Within DFT (r2SCAN), the Sr-Zn-In compound Sr₆Zn₂In (Immm) is found to have a unit-cell volume of 1394 Å³, a number of formula units Z of 4 and a volume per atom of 38.71 Å³.

Ti₃WN₅ (titanium tungsten nitride) (Cmmm) was studied in DFT (r2SCAN), where its volume of the conventional unit cell equals 365.0 Å³, its number of formula units Z equals 4 and its volume per atom equals 10.14 Å³.

Within MACE-MPA-0 (machine-learned potential), GeIn₂O₂ (C2/c) is found to have a cell volume of 404.9 Å³ and a number of atoms in the cell of 20.

Within DFT (r2SCAN), the Cu-Ag compound Cu₈Ag (Immm) is found to have a cell volume (Z = 2) of 218.5 Å³.

Within r2SCAN+U, NiO₅PV (C2/m) is found to have a unit-cell volume (32 atoms) of 349.4 Å³ and a volume per atom of 10.92 Å³.

ScAs (F-43m) was studied in DFT (PBEsol), where its cell volume V (8 atoms) equals 220.4 Å³.

Cs4Na2Cu5AlF24 (P-1) was studied in r2SCAN+U, where its unit cell volume equals 543.2 Å³ and its number of formula units Z equals 1.

cubic CsPbBr3 (Pm-3m) was studied in DFT (r2SCAN), where its unit cell volume equals 208.3 Å³ and its number of formula units Z equals 1.

the Pd-Ni compound PdNi (C2/m) was studied in PET-OMat-S (machine-learned potential), where its unit-cell volume equals 105.4 Å³ and its number of atoms in the cell equals 8.

TiIrSi (titanium iridium silicide) (Pnma) was studied in PET-MAD-S 1.6 (machine-learned potential), where its conventional cell volume equals 173.9 Å³ and its number of formula units Z equals 4.

the Mg-Au compound Mg₃Au (P6₃/mmc) was studied in EAM (force field), where its volume of the unit cell equals 181.7 Å³ and its number of formula units Z equals 2.

α-quartz GeO2 (P3221) was studied in rigid-ion Morse (force field), where its unit cell volume (Z = 3) equals 149.6 Å³.

Within r2SCAN+U, KScV₃O₅ (potassium scandium vanadium oxide) (R3m) is found to have a unit-cell volume (hexagonal axes, 30 atoms) of 343.2 Å³.

Mg5OTe4 (I-4m2) was studied in DFT (PBEsol), where its unit cell volume (Z = 2) equals 536.0 Å³.

CsRb3Te2 (P-4m2) was studied in r2SCAN+D3(BJ)-ATM, where its volume of the conventional unit cell equals 318.2 Å³, its number of formula units Z equals 1 and its volume per atom equals 53.04 Å³.

Within DFT (PBEsol), LaNiN (P42/mmc) is found to have a volume of the conventional unit cell (6 atoms) of 95.84 Å³.

Rb₂NaHgF₆ (rubidium sodium mercury fluoride) (Fm3̄m) was studied in DFT (r2SCAN), where its cell volume V (40 atoms) equals 675.9 Å³.

K2TeI4 (I4/mmm) was studied in TM, where its cell volume V (Z = 2) equals 591.2 Å³ and its volume per atom equals 42.23 Å³.

the Ta-Mo compound Ta₃Mo₄ (I4/mmm) was studied in DFT (r2SCAN), where its volume of the conventional unit cell (14 atoms) equals 230.9 Å³ and its volume per atom equals 16.49 Å³.

GeIn₄Sb₂Te (I4̄2m) was studied in DFT (r2SCAN), where its volume of the conventional unit cell (16 atoms) equals 544.2 Å³ and its volume per atom equals 34.01 Å³.

Within DFT (PBE), As₄CdIn₃SeTl (R3m) is found to have a unit-cell volume (hexagonal axes) of 905.0 Å³ and a number of formula units Z of 3.

the Ir-Ni compound IrNi₃ (R3̄m) was studied in DFT (PBE), where its cell volume V (hexagonal axes) equals 145.8 Å³ and its number of formula units Z equals 3.

MoCoAl (P31m) was studied in MACE-MPA-0 (machine-learned potential), where its cell volume (Z = 3) equals 121.2 Å³ and its volume per atom equals 13.47 Å³.

AlGa₂N₂P (P6₃mc) was studied in rev-vdW-DF2, where its unit-cell volume (Z = 2) equals 170.2 Å³.

Within DFT (r2SCAN), MoTi2Al3 (Pm) is found to have a volume of the unit cell of 93.74 Å³ and a number of atoms in the cell of 6.

Within PBE+U, EuHo₂S₄ (europium holmium sulfide) (Pnma) is found to have a unit cell volume of 680.1 Å³, a number of formula units Z of 4 and a volume per atom of 24.29 Å³.

S₂Si (P2₁/c) was studied in PET-OMat-S+D3(BJ) (machine-learned potential), where its unit-cell volume (Z = 4) equals 267.2 Å³.

Within r2SCAN+rVV10, CMg₂N₄Ti (C2/m) is found to have a volume of the unit cell of 166.9 Å³ and a number of atoms in the cell of 16.

Within DFT (PBEsol), BBaO₃Rb (C2/m) is found to have a unit cell volume of 387.4 Å³, a number of atoms in the cell of 24 and a volume per atom of 16.14 Å³.

ZrTiHf₂O₈ (zirconium titanium hafnium oxide) (C222) was studied in GAM, where its unit cell volume equals 328.3 Å³ and its number of formula units Z equals 2.

Within hybrid DFT (HSE06), the Rh-Co-Ni compound Rh₂Co₃Ni (C2/m) is found to have a volume of the conventional unit cell of 154.2 Å³ and a number of atoms in the cell of 12.

the Ni-Cd-Al compound Ni₄Cd₃Al (I4/mmm) was studied in vdW-DF-cx, where its volume of the unit cell (Z = 2) equals 223.6 Å³.